First-principles data

- orthorhombic Pd3Cu2In in Cmmm, orthorhombic: r2SCAN meta-GGA 5p-projected electron count per In site in the occupied bands 2.1, occupied In 5p band centre relative to E_F -3.95 eV
- tetragonal Mg2MoPd9 in P4/mmm, tetragonal: r2SCAN meta-GGA 4d-projected electron count per Mo site in the occupied bands 5.0, occupied Mo 4d band centre relative to E_F -3.13 eV, 4d-projected electron count per Pd site in the occupied bands 9.4, occupied Pd 4d band centre relative to E_F -2.81 eV
- monoclinic CdHf(PO4)2 in C2/m, monoclinic: r2SCAN meta-GGA 4d-projected electron count per Cd site in the occupied bands 9.9, barycentre of the filled part of the Cd 4d band referenced to the valence band edge E_v -6.31 eV, 5d-projected electron count per Hf site in the occupied bands 1.7, barycentre of the filled part of the Hf 5d band referenced to the valence band edge E_v -4.42 eV, 3p-projected electron count per P site in the occupied bands 1.0, barycentre of the filled part of the P 3p band referenced to the valence band edge E_v -5.23 eV
- tetragonal ThSc4Mg3 in P4/mmm, tetragonal: r2SCAN meta-GGA 6d-projected electron count per Th site in the occupied bands 3.5, occupied Th 6d band centre relative to E_F -1.33 eV, 5f-projected electron count per Th site in the occupied bands 0.4, occupied Th 5f band centre relative to E_F -0.63 eV, 3d-projected electron count per Sc site in the occupied bands 2.0, occupied Sc 3d band centre relative to E_F -0.93 eV
- RbKIn2Cl4 in P2/m: r2SCAN+rVV10 4p-projected electron count per Rb site in the occupied bands 6.0, barycentre of the filled part of the Rb 4p band referenced to the valence band edge E_v -9.89 eV, 3p-projected electron count per K site in the occupied bands 6.0, barycentre of the filled part of the K 3p band referenced to the valence band edge E_v -12.74 eV, 5s-projected electron count per In site in the occupied bands 1.9, barycentre of the filled part of the In 5s band referenced to the valence band edge E_v -2.13 eV
- orthorhombic LaPdGa2 in Cmmm, orthorhombic: r2SCAN meta-GGA 5d-projected electron count per La site in the occupied bands 2.0, occupied La 5d band centre relative to E_F -2.14 eV, 4f-projected electron count per La site in the occupied bands 0.1, occupied La 4f band centre relative to E_F -1.56 eV, 4d-projected electron count per Pd site in the occupied bands 9.2, occupied Pd 4d band centre relative to E_F -3.57 eV
- tetragonal Ag2WSe4 in I-42m, tetragonal: r2SCAN+rVV10 4d-projected electron count per Ag site in the occupied bands 9.7, barycentre of the filled part of the Ag 4d band referenced to the valence band edge E_v -4.18 eV, 5d-projected electron count per W site in the occupied bands 4.8, barycentre of the filled part of the W 5d band referenced to the valence band edge E_v -3.53 eV, 4p-projected electron count per Se site in the occupied bands 4.5, barycentre of the filled part of the Se 4p band referenced to the valence band edge E_v -2.92 eV
- tetragonal Li4TeS in P4/mmm, tetragonal: r2SCAN meta-GGA 5s-projected electron count per Te site in the occupied bands 1.7, barycentre of the filled part of the Te 5s band referenced to the valence band edge E_v -9.83 eV, 5p-projected electron count per Te site in the occupied bands 5.4, barycentre of the filled part of the Te 5p band referenced to the valence band edge E_v -1.31 eV, 3p-projected electron count per S site in the occupied bands 5.4, barycentre of the filled part of the S 3p band referenced to the valence band edge E_v -2.01 eV
- monoclinic Cu2AgAu2Al2 in C2/m, monoclinic: r2SCAN meta-GGA 3p-projected electron count per Al site in the occupied bands 2.6, occupied Al 3p band centre relative to E_F -4.40 eV
- Pb2GeF8 in C2/m: r2SCAN meta-GGA 4p-projected electron count per Ge site in the occupied bands 0.7, barycentre of the filled part of the Ge 4p band referenced to the valence band edge E_v -4.93 eV, 2p-projected electron count per F site in the occupied bands 5.6, barycentre of the filled part of the F 2p band referenced to the valence band edge E_v -2.72 eV
- Mg2Pd3Ga2 in C2/m: r2SCAN meta-GGA 4d-projected electron count per Pd site in the occupied bands 9.4, occupied Pd 4d band centre relative to E_F -3.31 eV, 4s-projected electron count per Ga site in the occupied bands 1.3, occupied Ga 4s band centre relative to E_F -6.87 eV, 4p-projected electron count per Ga site in the occupied bands 2.6, occupied Ga 4p band centre relative to E_F -3.48 eV
- cubic Ba3IrO6 in Fm-3m, cubic: r2SCAN meta-GGA 5p-projected electron count per Ba site in the occupied bands 5.9, barycentre of the filled part of the Ba 5p band referenced to the valence band edge E_v -11.86 eV, 5d-projected electron count per Ir site in the occupied bands 5.9, barycentre of the filled part of the Ir 5d band referenced to the valence band edge E_v -4.98 eV, 2p-projected electron count per O site in the occupied bands 5.1, barycentre of the filled part of the O 2p band referenced to the valence band edge E_v -2.45 eV
- Ra2La4CuPtO10 in Cmmm: r2SCAN+U 5d-projected electron count per La site in the occupied bands 1.2, barycentre of the filled part of the La 5d band referenced to the valence band edge E_v -3.05 eV, 4f-projected electron count per La site in the occupied bands 0.2, barycentre of the filled part of the La 4f band referenced to the valence band edge E_v -2.13 eV, 3d-projected electron count per Cu site in the occupied bands 9.2, barycentre of the filled part of the Cu 3d band referenced to the valence band edge E_v -4.29 eV
- triclinic AgGaCr2O8·2H2O in P-1, triclinic: r2SCAN meta-GGA 3d-projected electron count per Cr site in the occupied bands 3.9, barycentre of the filled part of the Cr 3d band referenced to the valence band edge E_v -4.77 eV, 2p-projected electron count per O site in the occupied bands 4.8, barycentre of the filled part of the O 2p band referenced to the valence band edge E_v -3.61 eV, 1s-projected electron count per H site in the occupied bands 0.3, barycentre of the filled part of the H 1s band referenced to the valence band edge E_v -8.46 eV
- orthorhombic BeC4O4·4H2O in Cmcm, orthorhombic: r2SCAN+rVV10 1s-projected electron count per H site in the occupied bands 0.4, barycentre of the filled part of the H 1s band referenced to the valence band edge E_v -7.24 eV, 2p-projected electron count per C site in the occupied bands 2.3, barycentre of the filled part of the C 2p band referenced to the valence band edge E_v -4.47 eV, 2p-projected electron count per O site in the occupied bands 4.9, barycentre of the filled part of the O 2p band referenced to the valence band edge E_v -3.51 eV
- triclinic CeAg2CuCl8 in P-1, triclinic: r2SCAN+U+rVV10 4d-projected electron count per Ag site in the occupied bands 9.8, barycentre of the filled part of the Ag 4d band referenced to the valence band edge E_v -2.01 eV, 5d-projected electron count per Ce site in the occupied bands 1.9, 4f-projected electron count per Ce site in the occupied bands 1.0, barycentre of the filled part of the Ce 4f band referenced to the valence band edge E_v -1.62 eV, 3d-projected electron count per Cu site in the occupied bands 9.4
- orthorhombic KPb2IrO6 in Pnnm, orthorhombic: r2SCAN meta-GGA 5d-projected electron count per Ir site in the occupied bands 6.2, occupied Ir 5d band centre relative to E_F -4.66 eV, 2p-projected electron count per O site in the occupied bands 4.9, occupied O 2p band centre relative to E_F -3.44 eV
- tetragonal BaCu2InS4 in I-42m, tetragonal: r2SCAN meta-GGA 5p-projected electron count per In site in the occupied bands 1.6, 3p-projected electron count per S site in the occupied bands 4.9, occupied S 3p band centre relative to E_F -2.98 eV
- tetragonal SrCuAuGe2 in I-4m2, tetragonal: r2SCAN meta-GGA 3d-projected electron count per Cu site in the occupied bands 9.8, occupied Cu 3d band centre relative to E_F -2.98 eV, 5d-projected electron count per Au site in the occupied bands 9.6, occupied Au 5d band centre relative to E_F -5.22 eV, 4s-projected electron count per Ge site in the occupied bands 1.6, occupied Ge 4s band centre relative to E_F -8.73 eV
- RbAu3Ga2 in Pnma: r2SCAN meta-GGA 4p-projected electron count per Rb site in the occupied bands 6.0, occupied Rb 4p band centre relative to E_F -12.25 eV, 5d-projected electron count per Au site in the occupied bands 9.7, occupied Au 5d band centre relative to E_F -4.80 eV, 4s-projected electron count per Ga site in the occupied bands 1.3, occupied Ga 4s band centre relative to E_F -6.89 eV
- orthorhombic Sr2Rh2Ir in Immm, orthorhombic: r2SCAN meta-GGA 4d-projected electron count per Rh site in the occupied bands 8.5, occupied Rh 4d band centre relative to E_F -2.45 eV, 5d-projected electron count per Ir site in the occupied bands 8.2, occupied Ir 5d band centre relative to E_F -2.38 eV
- rhombohedral NiPd2Sn4 in R-3m, rhombohedral: r2SCAN meta-GGA 3d-projected electron count per Ni site in the occupied bands 8.9, occupied Ni 3d band centre relative to E_F -1.83 eV, 4d-projected electron count per Pd site in the occupied bands 9.3, occupied Pd 4d band centre relative to E_F -3.75 eV, 5s-projected electron count per Sn site in the occupied bands 1.5, occupied Sn 5s band centre relative to E_F -7.41 eV
- monoclinic Cs2CeTm2S6 in C2/m, monoclinic: r2SCAN+rVV10 5p-projected electron count per Cs site in the occupied bands 6.0, barycentre of the filled part of the Cs 5p band referenced to the valence band edge E_v -7.55 eV, 5d-projected electron count per Ce site in the occupied bands 2.1, 4f-projected electron count per Ce site in the occupied bands 1.0, barycentre of the filled part of the Ce 4f band referenced to the valence band edge E_v -0.50 eV, 5d-projected electron count per Tm site in the occupied bands 1.8
- orthorhombic CaCr2O(PO4)2 in Pnma, orthorhombic: r2SCAN+U 3d-projected electron count per Cr site in the occupied bands 4.0, barycentre of the filled part of the Cr 3d band referenced to the valence band edge E_v -2.79 eV, 3p-projected electron count per P site in the occupied bands 1.0, barycentre of the filled part of the P 3p band referenced to the valence band edge E_v -6.78 eV, 2p-projected electron count per O site in the occupied bands 5.1, barycentre of the filled part of the O 2p band referenced to the valence band edge E_v -4.40 eV
- tetragonal La2NTeF in I-4m2, tetragonal: r2SCAN meta-GGA 5d-projected electron count per La site in the occupied bands 1.5, barycentre of the filled part of the La 5d band referenced to the valence band edge E_v -2.97 eV, 4f-projected electron count per La site in the occupied bands 0.2, barycentre of the filled part of the La 4f band referenced to the valence band edge E_v -1.55 eV, 2p-projected electron count per N site in the occupied bands 3.9, barycentre of the filled part of the N 2p band referenced to the valence band edge E_v -1.09 eV
- cubic Cs4CaPb3F12 in Im-3m, cubic: r2SCAN meta-GGA 2p-projected electron count per F site in the occupied bands 5.7, barycentre of the filled part of the F 2p band referenced to the valence band edge E_v -3.51 eV
- monoclinic Y6C2TeS3 in C2/m, monoclinic: r2SCAN meta-GGA 4d-projected electron count per Y site in the occupied bands 2.0, 2p-projected electron count per C site in the occupied bands 3.4, occupied C 2p band centre relative to E_F -2.11 eV, 5s-projected electron count per Te site in the occupied bands 1.6, occupied Te 5s band centre relative to E_F -12.67 eV, 5p-projected electron count per Te site in the occupied bands 4.5
- tetragonal HfZr3Sb2 in P-4m2, tetragonal: r2SCAN meta-GGA 5d-projected electron count per Hf site in the occupied bands 3.2, occupied Hf 5d band centre relative to E_F -1.85 eV, 4d-projected electron count per Zr site in the occupied bands 3.2, occupied Zr 4d band centre relative to E_F -1.95 eV, 5s-projected electron count per Sb site in the occupied bands 1.4, occupied Sb 5s band centre relative to E_F -10.48 eV
- monoclinic Tl2WI2Cl4 in C2/m, monoclinic: r2SCAN+U+rVV10 3p-projected electron count per Cl site in the occupied bands 5.4, barycentre of the filled part of the Cl 3p band referenced to the valence band edge E_v -3.04 eV
- triclinic K2Cu(CO3)(PO4) in P-1, triclinic: r2SCAN meta-GGA 3p-projected electron count per P site in the occupied bands 1.1, barycentre of the filled part of the P 3p band referenced to the valence band edge E_v -4.58 eV, 2p-projected electron count per O site in the occupied bands 4.9, barycentre of the filled part of the O 2p band referenced to the valence band edge E_v -3.19 eV
- monoclinic Cu8Ga2Si in C2/m, monoclinic: r2SCAN meta-GGA 3p-projected electron count per Si site in the occupied bands 3.4, occupied Si 3p band centre relative to E_F -4.50 eV
- orthorhombic Nb2Ni2GeSi in Pmc21, orthorhombic: r2SCAN meta-GGA 4p-projected electron count per Ge site in the occupied bands 3.1, occupied Ge 4p band centre relative to E_F -4.02 eV, 3p-projected electron count per Si site in the occupied bands 3.0, occupied Si 3p band centre relative to E_F -4.05 eV